| crystal | space group | functional | mean distance between the zirconium site and the 6 closest atoms [angstrom] |
|---|---|---|---|
| Zr2Ta2Se7Te | Pm | r²SCAN+D3(BJ) | 2.711 |